orthorhombic perovskite calcium manganate was studied in r2SCAN+U, where its weak magnetisation μ0M equals 30.4 mT.